F₆FeLi₂ (space group P4₂/mnm, No. 136)
functional: r2SCAN+U
Fe 3d orbital occupancy per atom: 5.4
occupied Fe 3d band center relative to the valence band maximum: -5.74 eV
F 2p orbital occupancy per atom: 5.6
occupied F 2p band center relative to the valence band maximum: -2.49 eV

RhSbY₂ (space group P2₁/m, No. 11)
functional: r²SCAN
Y 4d orbital occupancy per atom: 2.0
centroid of the occupied Y 4d PDOS (E_F = 0): -2.17 eV
Rh 4d orbital occupancy per atom: 8.5
centroid of the occupied Rh 4d PDOS (E_F = 0): -2.20 eV
Sb 5s orbital occupancy per atom: 1.5
centroid of the occupied Sb 5s PDOS (E_F = 0): -9.84 eV

FeGaIrRu (space group F4̄3m, No. 216)
functional: r²SCAN
Fe 3d orbital occupancy per atom: 6.4
centroid of the occupied Fe 3d PDOS (E_F = 0): -3.62 eV
Ru 4d orbital occupancy per atom: 7.5
centroid of the occupied Ru 4d PDOS (E_F = 0): -2.29 eV
Ir 5d orbital occupancy per atom: 8.1
centroid of the occupied Ir 5d PDOS (E_F = 0): -3.07 eV

LiSnRuO4 (space group Imma)
functional: r²SCAN
Sn 5s orbital occupancy per atom: 0.7
centroid of the occupied Sn 5s PDOS (E_F = 0): -7.72 eV
Sn 5p orbital occupancy per atom: 0.9
centroid of the occupied Sn 5p PDOS (E_F = 0): -6.06 eV
Ru 4d orbital occupancy per atom: 6.3
centroid of the occupied Ru 4d PDOS (E_F = 0): -2.52 eV

NiRhScY (space group F4̄3m, No. 216)
functional: r²SCAN
Y 4d orbital occupancy per atom: 2.3
centroid of the occupied Y 4d PDOS (E_F = 0): -2.55 eV
Sc 3d orbital occupancy per atom: 1.7
centroid of the occupied Sc 3d PDOS (E_F = 0): -2.24 eV
Ni 3d orbital occupancy per atom: 8.9
centroid of the occupied Ni 3d PDOS (E_F = 0): -1.82 eV

Co₆GaTi₅ (space group Immm, No. 71)
functional: r²SCAN
Ti 3d orbital occupancy per atom: 2.9
centroid of the occupied Ti 3d PDOS (E_F = 0): -2.44 eV
Co 3d orbital occupancy per atom: 7.8
centroid of the occupied Co 3d PDOS (E_F = 0): -2.53 eV
Ga 4s orbital occupancy per atom: 1.3
centroid of the occupied Ga 4s PDOS (E_F = 0): -7.53 eV

GaNSc₂ (space group R3̄m, No. 166)
functional: r²SCAN
Sc 3d orbital occupancy per atom: 1.6
centroid of the occupied Sc 3d PDOS (E_F = 0): -2.54 eV
Ga 4s orbital occupancy per atom: 1.3
centroid of the occupied Ga 4s PDOS (E_F = 0): -5.80 eV
Ga 4p orbital occupancy per atom: 2.3
centroid of the occupied Ga 4p PDOS (E_F = 0): -2.01 eV

Cl₆Rb₂TlY (space group P2₁/c, No. 14)
functional: r2SCAN+rVV10
Cl 3p orbital occupancy per atom: 5.6
occupied Cl 3p band center relative to the valence band maximum: -1.63 eV